{"compound": "h-MgO", "space_group": "#194", "method": "r2SCAN", "magnetic moment [μB per formula unit]": 0.00}
{"compound": "trigonal Fe₃Co₄Ni₂Ge₃", "space_group": "#164", "method": "PBE", "remark": "another spin order may be lower", "net magnetic moment [μB per formula unit]": 14.15}
{"compound": "beta-pyrochlore RbOs₂O₆", "method": "r2SCAN", "net magnetic moment per formula unit [μB]": 0.00}
{"compound": "rhombohedral KAgCd₄As₂", "space_group": "#166", "method": "PBE", "total spin moment [μB per formula unit]": 0.00}
{"compound": "KYPt2", "space_group": "Pmmn", "method": "r2SCAN", "total spin moment per formula unit [μB]": 0.00}
{"compound": "tetragonal CoGa₃", "space_group": "#136", "method": "LDA", "magnetic moment [μB/formula unit]": 0.00}
{"compound": "monoclinic CsCuCoF₆", "space_group": "#15", "method": "r2SCAN+U", "magnetic moment per formula unit [μB]": 0.00}
{"compound": "tetragonal CsFe₂As₂", "space_group": "#139", "method": "r2SCAN", "total spin moment [μB per formula unit]": 0.00}
{"compound": "Ta6VCr2Co3", "space_group": "Immm", "method": "AM05", "remark": "another spin order may be lower", "net magnetic moment per formula unit [μB]": 2.30}
{"compound": "Na2Li2NiTeO6", "space_group": "C2", "method": "r2SCAN+U", "net magnetic moment per formula unit [μB]": 0.00}
{"compound": "cubic Ra₂CaOsO₆", "space_group": "#225", "method": "r2SCAN", "magnetic moment [μB per formula unit]": 0.00}
{"compound": "orthorhombic KSnSeCl", "space_group": "#31", "method": "r2SCAN+rVV10", "net moment [μB/formula unit]": 0.00}
{"compound": "tetragonal TiOF₂", "space_group": "#123", "method": "r2SCAN", "total magnetic moment [μB per formula unit]": 0.00}
{"compound": "K2MgSb", "space_group": "P4/nmm", "method": "r2SCAN", "remark": "the magnetic order is undecided", "total magnetic moment per formula unit [μB]": 0.22}
{"compound": "RbAgTe", "space_group": "P63/mmc", "method": "PBE", "magnetic moment per formula unit [μB]": 0.00}
{"compound": "orthorhombic Pt₄PdNi", "space_group": "#65", "method": "r2SCAN", "remark": "another spin order may be lower", "total spin moment [μB per formula unit]": 2.00}